A (110)-oriented surface of Ca2Zr3O8 in C2/m, monoclinic (top layer O, then O and Ca) was studied in r²SCAN, where its out-of-plane displacement of outer oxygen atoms (positive away from the slab centre) equals -0.10 Å. Within r²SCAN, the (11-1) surface of RbSm(CO3)2 in C2/c (ending in SmCO3 over O) is found to have an out-of-plane displacement of outer samarium atoms (positive away from the slab centre) of -0.17 Å and an out-of-plane displacement of outer carbon atoms (positive away from the slab centre) of 0.25 Å. A (0001)-oriented surface of ZrTiN2 in R-3m, rhombohedral (top layer a half layer of Zr, then N) was studied in r²SCAN, where its out-of-plane displacement of outer zirconium atoms (positive away from the slab centre) equals -0.26 Å. Within r²SCAN, the (112) surface of LaPdAuGe2 in P4/nmm (ending in Pd over Ge) is found to have an out-of-plane displacement of outer palladium atoms (positive away from the slab centre) of -0.45 Å. A (001)-oriented surface of layered perovskite calcium pyroniobate in P21, monoclinic (top layer CaO, then O) was studied in r²SCAN, where its out-of-plane displacement of outer calcium atoms (positive away from the slab centre) equals -0.23 Å and its out-of-plane displacement of outer oxygen atoms (positive away from the slab centre) equals -0.16 Å. Within r²SCAN, a (11-1)-oriented surface of monoclinic zirconium oxide (top layer O, then O and O) is found to have an out-of-plane displacement of outer oxygen atoms (positive away from the slab centre) of -0.01 Å. Within r2SCAN+rVV10, a (100)-oriented surface of CaSnP in P4/nmm, tetragonal (top layer CaSnP, then CaSnP) is found to have an out-of-plane displacement of outer calcium atoms (positive away from the slab centre) of -0.26 Å, an out-of-plane displacement of outer tin atoms (positive away from the slab centre) of 0.06 Å and an out-of-plane displacement of outer phosphorus atoms (positive away from the slab centre) of -0.03 Å. Within r2SCAN+rVV10, a (001)-oriented surface of BaV2F12 in C2, monoclinic (top layer F, then F and F) is found to have an out-of-plane displacement of outer fluorine atoms (positive away from the slab centre) of 0.00 Å. Within r²SCAN, a (110)-oriented surface of kesterite Ag2ZnGeS4 in I-4, tetragonal (top layer a half layer of AgZn, then S) is found to have an out-of-plane displacement of outer zinc atoms (positive away from the slab centre) of -1.00 Å and an out-of-plane displacement of outer silver atoms (positive away from the slab centre) of -0.70 Å. Within r2SCAN+rVV10, a (010)-oriented surface of C20H24N2O14Rb2 in P-1, triclinic (top layer H, then 2 H) is found to have an out-of-plane displacement of outer hydrogen atoms (positive away from the slab centre) of 0.50 Å. Within r2SCAN+rVV10, a (001)-oriented surface of C13H10CdFNO5 in P-1, triclinic (top layer H, then CHF, 2 C and 2 C) is found to have an out-of-plane displacement of outer hydrogen atoms (positive away from the slab centre) of -0.03 Å. The (101) surface of IrO2 in P42/mnm (ending in O over Ir) was studied in r²SCAN, where its out-of-plane displacement of outer oxygen atoms (positive away from the slab centre) equals -0.06 Å. A (01-11)-oriented surface of KNaThF6 in P-3, trigonal (top layer F, then KF2) was studied in r²SCAN, where its out-of-plane displacement of outer fluorine atoms (positive away from the slab centre) equals 0.86 Å. A (101)-oriented surface of Y6Co2Ga in Immm, orthorhombic (top layer a half layer of Ga, then YCo) was studied in r²SCAN, where its out-of-plane displacement of outer gallium atoms (positive away from the slab centre) equals -0.58 Å. A (010)-oriented surface of AgRhF6 in P-1, triclinic (top layer F, then 2 F) was studied in r²SCAN, where its out-of-plane displacement of outer fluorine atoms (positive away from the slab centre) equals 0.01 Å. Within r2SCAN+rVV10, a (101)-oriented surface of GeVTe3 in P-1, triclinic (top layer Te, then Ge) is found to have an out-of-plane displacement of outer tellurium atoms (positive away from the slab centre) of -0.11 Å.